Q: What does DFT (r2SCAN) give for Ba2Ni [P42/mnm]?
A: The ε1 at 633 nm is -4.6 and the imaginary part of the dielectric function at 633 nm is 14.

Task: estimate the DFT (r2SCAN) result for Ti6IrTe2 [P-62m].
Answer: ε1 at 633 nm -2.6 and imaginary part of the dielectric function at 633 nm 24

Task: estimate the DFT (r2SCAN) result for Pd8AlTe2 [C2/m].
Answer: ε1 at 633 nm -3.3 and imaginary part of the dielectric function at 633 nm 18

Task: estimate the DFT (r2SCAN) result for HfTiSbAs [P-3m1].
Answer: ε1 at 633 nm 4.6 and imaginary part of the dielectric function at 633 nm 19

Task: estimate the DFT (r2SCAN) result for LaYAgAu [Amm2].
Answer: ε1 at 633 nm -8.4 and imaginary part of the dielectric function at 633 nm 11

Q: What does DFT (r2SCAN) give for Y3CuS2 [Immm]?
A: The ε1 at 633 nm is 1.1 and the imaginary part of the dielectric function at 633 nm is 10.

Task: estimate the DFT (r2SCAN) result for Zr2Pt4Zn3 [C2/m].
Answer: ε1 at 633 nm -0.22 and imaginary part of the dielectric function at 633 nm 24

Task: estimate the DFT (r2SCAN) result for TmRhSn [P-62m].
Answer: ε1 at 633 nm 9.4 and imaginary part of the dielectric function at 633 nm 13